DFT results

According to r²SCAN, HfTa<sub>2</sub>AlC<sub>2</sub> [P6<sub>3</sub>/mmc, no. 194] has a magnetic moment of 0.00 μ_B/atom. According to r²SCAN, Er<sub>5</sub>NiPb<sub>3</sub> [P6<sub>3</sub>/mcm, no. 193] has an interband contribution to ε<sub>2</sub> at 3 eV of 12 and an interband contribution to ε<sub>2</sub> at 5 eV of 9.1.